Computed values

CsOsRhP2 (I-4m2) by r²SCAN → R(450 nm) 40 %, R(550 nm) 39 %, R(633 nm) 40 %, R(650 nm) 40 %
c-BN(100) covered by NiGe(001) by r2SCAN+rVV10 with HSE06 band edges (remark: this method failed a lab check: a barrier's change between two metals on one substrate) → Schottky barrier to the conduction band 3.78 eV, Schottky barrier to the valence band 2.02 eV
AuIn2Sn2Sb (R-3m) by PBEsol → lattice constant a 5.377 Å, length of lattice vector c 17.96 Å
Ba2Ir2Ga2B (C2/m) by r²SCAN (remark: metallic, and in good metals electrons carry most of the heat) → Pugh's ratio B/G 1.87, longitudinal wave speed cL 3.10 km/s, vt 1.73 km/s, average sound velocity 1.92 km/s, θD 199 K, κ_min 0.44 W/(m K)
Na4HgP2 (R-3m), point defect Mg_Na, Wyckoff 6c, x = 0, y = 0, z = 0.21, in the chemical potential limit that most favors the defect by r2SCAN+rVV10 with HSE06 band edges (remark: further charges may be stable) → ΔHf (EF = E_VBM + Eg/2) 0.92 eV
RbNa3Ca4Cl12 (Im-3) by r2SCAN+rVV10 → asymmetry parameter of the electric field gradient at Ca 0.00, absolute value of the nuclear quadrupole coupling constant of calcium 0.049 MHz, Ca NQR frequency ν_NQR (highest line) 0.010 MHz, main component Vzz of the EFG tensor at Cl 2.88 ×10²¹ V/m², asymmetry parameter of the electric field gradient at Cl 0.64, absolute value of the nuclear quadrupole coupling constant of chlorine 5.69 MHz
NiSi2Sb (P3m1) by r2SCAN+rVV10 → calculated density 5.29 g/cm^3, E_compound − E_competing phases 53 meV/atom, atomization energy per atom 4.56 eV/atom, density of states at the Fermi level 0.21 per eV per atom
La3BiO6 (R-3), conduction-band electrons by r2SCAN with spin–orbit coupling (remark: The electrons are so heavy that they may hop rather than move in bands, which the calculation assumes) → (PF/τ)_max (300 K) 3.6 ×10¹⁰ W/(m K² s), (PF/τ)_max (600 K) 2.5 ×10¹⁰ W/(m K² s), (PF/τ)_max (900 K) 1.9 ×10¹⁰ W/(m K² s)